r2SCAN+rVV10 predicts that a film of hexagonal Zr(10-10) on tetragonal HfO2(001) has a minimum distance across the interface d_min of 2.12 Å and an interfacial dipole energy of -0.388 eV.